First-principles data

We ran r²SCAN on Ga<sub>3</sub>Cu<sub>2</sub>Y<sub>2</sub> (Cmcm, no. 63) and found that its volume of the conventional unit cell (Z = 4) is 520.2 Å³.

We ran MS-PBEl on Mg<sub>2</sub>Pt (Fm-3m, no. 225) and found that its volume of the conventional unit cell is 245.6 Å³ and its number of atoms in the cell is 12.

We ran r²SCAN+rVV10 on PtPdK<sub>4</sub>As<sub>4</sub> (C2/m, no. 12) and found that its volume of the conventional unit cell is 547.2 Å³ and its number of formula units Z is 2.

We ran r²SCAN+rVV10 on Ba<sub>3</sub>Ge<sub>4</sub>Se (P-43m, no. 215) and found that its volume of the conventional unit cell is 267.7 Å³ and its number of atoms in the cell is 8.